KLaS2 (space group R-3m, No. 166), antisite potassium on the lanthanum sublattice, at the defect's most favorable μ limit
functional: r2SCAN+rVV10 with HSE06 band edges
defect formation energy at the valence band maximum (q = 0): 2.59 eV
defect formation energy at the valence band maximum (q = -1): 2.89 eV
defect formation energy at the valence band maximum (q = -2): 4.03 eV

LaCo4B4 (space group P42/n)
functional: r²SCAN
remark: metallic, and in good metals electrons carry most of the heat
bulk/shear modulus ratio: 1.83
compressional wave velocity: 7.16 km s⁻¹
transverse wave speed cT: 4.03 km s⁻¹
mean sound velocity vm: 4.48 km s⁻¹
Debye temperature TD: 609 K
κph,min: 1.8 W m-1 K-1

Y2Cu3Ga6 (space group P-62m, No. 189)
functional: r²SCAN
shear elastic modulus: 35.2 GPa
elastic modulus (E): 93.9 GPa
Poisson's ratio ν: 0.33
density: 6.77 g/cm³
inverse volume compressibility: 93.9 GPa
universal elastic anisotropy (AU): 0.29

Ba3SnP3 (space group P21/c, No. 14), hole carriers
functional: HSE06+SOC
Seebeck coefficient at 300 K and a carrier concentration of 1e+18 cm⁻³: 496 μV K⁻¹
Seebeck coefficient at 300 K and a carrier concentration of 1e+19 cm⁻³: 301 μV K⁻¹
Seebeck coefficient at 300 K and a carrier concentration of 1e+20 cm⁻³: 129 μV K⁻¹